First-principles data

Formula, Symmetry, Theory, Result
Pt₂Mg₅La, Immm, r2SCAN meta-GGA, stiffness coefficient c11 87.1 GPa; stiffness coefficient c12 47.5 GPa; stiffness coefficient c13 56.2 GPa; stiffness coefficient c22 118 GPa; stiffness coefficient c23 38.0 GPa; stiffness coefficient c33 106 GPa
InSc₃P, Pm-3m, r2SCAN meta-GGA, real permittivity ε′ at 633 nm 3.1; imaginary part of the relative permittivity at 633 nm 31
C₈H₁₆N₂O₂, P2₁/c, r2SCAN+rVV10, ΔE_hull 116 meV atom⁻¹; E_coh per atom 4.37 eV atom⁻¹; calculated density 1.21 g/cm3
CuRu₃Y₄, P4/mmm, r2SCAN meta-GGA, d_NN(Y–Ru) 2.93 Å; d_NN(Y–Cu) 2.97 Å